We ran r2SCAN on In3Ti2Zr3 (space group #193) and found that its second-order elastic constant C11 is 195 GPa, its second-order elastic constant C12 is 91.7 GPa, its second-order elastic constant C13 is 44.2 GPa, its second-order elastic constant C33 is 195 GPa and its second-order elastic constant C44 is 51.0 GPa.
We ran r2SCAN on AuAlS2 (space group P63/mmc) (at 600 K) and found that its phonon frequency at 50% of cumulative κ_lat (grain size 100 nm) is 96 1/cm and its phonon frequency at 90% of cumulative κ_lat (grain size 100 nm) is 239 1/cm.
When Np2O9PbRb3 (space group #164) is calculated with r2SCAN+U, the formation enthalpy is -2.42 eV/atom.
We ran r2SCAN+D3(BJ) on S3Se3V2Zr (space group #156) (remark: without LO-TO splitting) and found that its maximum zone-center phonon frequency (no LO-TO splitting) is 337 1/cm.
When NbPtTa3 (space group #8) is calculated with PBEsol, the volume is 17.0 Å³ per atom.
We ran r2SCAN on FeIrZn (space group #44) and found that its C_abs/V of a small sphere in water (400–700 nm) is 13 μm²/μm³ and its C_abs/V of a small sphere in water (700–1350 nm) is 5.0 μm²/μm³.
When a (11-20) slab of InSc2Se (space group #166) (3.6 Å film) is calculated with mBEEF, the calculated band gap E_g is 0.00 eV.
When Bi2Li8O10Pd (space group #12) is calculated with r2SCAN, the electron occupation of the 2p subshell per oxygen atom is 5.1 and the occupied O 2p band centre relative to the VBM is -2.48 eV.
When F6InNaSn (space group #149) is calculated with PET-OMat-S (machine-learned potential), the isotropic shear modulus μ (Hill approximation) is 7.77 GPa, the Hill Young's modulus E_H is 20.62 GPa, the second-order elastic constant C11 is 38.90 GPa, the second-order elastic constant C12 is 22.04 GPa, the second-order elastic constant C13 is 13.38 GPa and the second-order elastic constant C33 is 19.66 GPa.
We ran r2SCAN+rVV10 on C4H4N4O2Zn (space group #14) and found that its shortest C–H distance is 1.09 Å, its shortest C–O distance is 1.26 Å, its shortest N–N distance is 1.29 Å, its shortest C–N distance is 1.33 Å and its shortest Zn–N distance is 1.98 Å.
When CsO3U (space group #221) is calculated with HSE06, the calculated band gap E_g is 3.70 eV.
We ran r2SCAN on BaGe3Ir (space group #107) and found that its CIELAB lightness L* is 75, its a* is 7, its b* value is 7 and its C*_ab is 10.
When HPPd2Pu (space group #63) is calculated with r2SCAN, the formation enthalpy is -0.75 eV/atom.
When CeLuCu2O2S2 (space group P4mm) is calculated with HSE06, the size of the largest magnetic moment inside any cerium atomic sphere is 0.92 μ_B.
We ran r2SCAN on As2CHf4N (space group #164) and found that its resistivity × MFP, worst axis is 32.5 ×10⁻¹⁶ Ω m².
When conduction-band electrons in zirconium phosphite (space group #147) is calculated with HSE06 with spin–orbit coupling, the peak relaxation-time-normalized power factor at 300 K is 5.5 ×10¹⁰ W/(m K² s), the peak relaxation-time-normalized power factor at 600 K is 19 ×10¹⁰ W/(m K² s) and the peak relaxation-time-normalized power factor at 900 K is 33 ×10¹⁰ W/(m K² s).
When CsLiNpO3 (space group #63) is calculated with r2SCAN shifted to the HSE06 gap, the lowest photon energy with direct absorption coefficient α_dir ≥ 1 μm⁻¹ is 2.97 eV, the calculated offset of the absorption onset above the band gap is 0.04 eV, the lowest photon energy with direct absorption coefficient α_dir ≥ 10 μm⁻¹ is 3.07 eV, the α_direct at λ = 589 nm is 0.00 per μm and the ideal solar conversion efficiency of a 0.5 micron thick PV cell without phonon-assisted absorption is 5.0 %.
When B4Hf3N (space group #194) is calculated with r2SCAN, the volume is 10.3 Å³ per atom.
When BaBi2Sc (space group #12) is calculated with r2SCAN+rVV10, the Ba 5d partial density of states at the Fermi level per eV per Ba atom is 0.17, the Sc 3d partial density of states at the Fermi level per eV per Sc atom is 0.18, the Bi 6s partial density of states at the Fermi level per eV per Bi atom is 0.008 and the Bi 6p partial density of states at the Fermi level per eV per Bi atom is 0.36.
We ran r2SCAN+rVV10 on a Fm-3m Co (100)/P21/c ZnAs2 (100) stack and found that its shortest interfacial contact distance is 2.30 Å and its interfacial dipole is -0.12 eV.
We ran HSE06 on the (110) surface of MnTi2O4 (space group I41/a) (ending in Mn over O, from the bulk band edges) and found that its surface ionization energy is 4.55 eV.
We ran r2SCAN with spin–orbit coupling on FeNiPd4 (space group C2/m) and found that its μ_orb of Ni (spins ∥ b) is 0.055 μ_B.
We ran r2SCAN on Sc4RhPd3 (space group P4/mmm) and found that its CIELAB lightness L* is 72, its a* is 2, its b* value is 25 and its C*_ab is 25.
We ran r2SCAN+U+rVV10 on Cl5In2LiV (space group #36) and found that its average spin moment per V atom including induced moments is 3 μ_B.